Computed values

r2SCAN+rVV10 run on Sr2YS3 (Fddd) finished: energy above the convex hull = 35 meV/atom, cohesive energy = 5.30 eV per atom, D(EF) = 0.29 per eV per atom, bare linear specific-heat coefficient γb = 4.08 mJ/(mol K²), density = 4.06 g/cm3
r²SCAN run on CoFeS8Ti4 (P-1) finished: energy above the convex hull = 11 meV/atom, cohesive energy = 5.03 eV per atom, D(EF) = 0.40 per eV per atom, bare linear specific-heat coefficient γb = 13.0 mJ/(mol K²), density = 4.01 g/cm3
r²SCAN run on AlPtSr (Pnma) finished: energy above the convex hull = 56 meV/atom, cohesive energy = 4.58 eV per atom, D(EF) = 0.48 per eV per atom, bare linear specific-heat coefficient γb = 3.39 mJ/(mol K²), density = 7.54 g/cm3, spin-orbit-corrected formation energy per atom = -0.868 eV per atom
r²SCAN run on Au2Mg7 (P-3m1) finished: energy above the convex hull = 75 meV/atom, cohesive energy = 2.40 eV per atom, D(EF) = 0.28 per eV per atom, bare linear specific-heat coefficient γb = 5.94 mJ/(mol K²), density = 5.24 g/cm3, spin-orbit-corrected formation energy per atom = -0.322 eV per atom
r²SCAN run on AuBaCu (P-6m2) finished: energy above the convex hull = 58 meV/atom, cohesive energy = 3.59 eV per atom, D(EF) = 0.34 per eV per atom, bare linear specific-heat coefficient γb = 2.43 mJ/(mol K²), density = 8.32 g/cm3, spin-orbit-corrected formation energy per atom = -0.468 eV per atom
r²SCAN run on TlCoTaS3 (P21/m) finished: energy above the convex hull = 23 meV/atom, cohesive energy = 4.77 eV per atom, D(EF) = 0.19 per eV per atom, bare linear specific-heat coefficient γb = 2.70 mJ/(mol K²), density = 7.27 g/cm3, spin-orbit-corrected formation energy per atom = -0.808 eV per atom
r²SCAN run on AlCaGa3 (I4mm) finished: energy above the convex hull = 41 meV/atom, cohesive energy = 3.21 eV per atom, D(EF) = 0.16 per eV per atom, bare linear specific-heat coefficient γb = 1.90 mJ/(mol K²), density = 4.54 g/cm3
r²SCAN run on AlC2GaZr4 (P-6m2) finished: energy above the convex hull = 52 meV/atom, cohesive energy = 6.34 eV per atom, D(EF) = 0.30 per eV per atom, bare linear specific-heat coefficient γb = 5.60 mJ/(mol K²), density = 5.86 g/cm3
r²SCAN run on LaMg2Rh2 (I4/mmm) finished: energy above the convex hull = 57 meV/atom, cohesive energy = 4.17 eV per atom, D(EF) = 0.42 per eV per atom, bare linear specific-heat coefficient γb = 5.00 mJ/(mol K²), density = 6.40 g/cm3
r²SCAN run on Cu2GaRu (P4/mmm) finished: energy above the convex hull = 61 meV/atom, cohesive energy = 4.34 eV per atom, D(EF) = 0.37 per eV per atom, bare linear specific-heat coefficient γb = 3.52 mJ/(mol K²), density = 9.71 g/cm3
r²SCAN run on Ag3ClF5 (C2/m) finished: energy above the convex hull = 41 meV/atom, cohesive energy = 2.74 eV per atom, D(EF) = 0.22 per eV per atom, bare linear specific-heat coefficient γb = 4.68 mJ/(mol K²), density = 5.25 g/cm3
r2SCAN+rVV10 run on La3PTe2 (C2/m) finished: energy above the convex hull = 0.0 meV/atom, cohesive energy = 5.43 eV per atom, D(EF) = 0.47 per eV per atom, bare linear specific-heat coefficient γb = 6.72 mJ/(mol K²), density = 6.16 g/cm3, spin-orbit-corrected formation energy per atom = -1.888 eV per atom
r²SCAN run on B2GeIr5Sc2 (P4/mbm) finished: energy above the convex hull = 0.0 meV/atom, cohesive energy = 6.84 eV per atom, D(EF) = 0.24 per eV per atom, bare linear specific-heat coefficient γb = 5.7 mJ/(mol K²), density = 14.2 g/cm3, spin-orbit-corrected formation energy per atom = -0.820 eV per atom
r²SCAN run on Ag5Te4 (I4/m) finished: energy above the convex hull = 77 meV/atom, cohesive energy = 2.61 eV per atom, D(EF) = 0.46 per eV per atom, bare linear specific-heat coefficient γb = 9.72 mJ/(mol K²), density = 7.86 g/cm3, spin-orbit-corrected formation energy per atom = -0.014 eV per atom
r²SCAN run on NiPtCuIn (F-43m) finished: energy above the convex hull = 110 meV/atom, cohesive energy = 4.36 eV per atom, D(EF) = 0.52 per eV per atom, bare linear specific-heat coefficient γb = 4.96 mJ/(mol K²), density = 12.47 g/cm3, spin-orbit-corrected formation energy per atom = -0.190 eV per atom
r²SCAN run on AlCuNiSc (F-43m) finished: energy above the convex hull = 20 meV/atom, cohesive energy = 4.55 eV per atom, D(EF) = 0.55 per eV per atom, bare linear specific-heat coefficient γb = 5.16 mJ/(mol K²), density = 5.72 g/cm3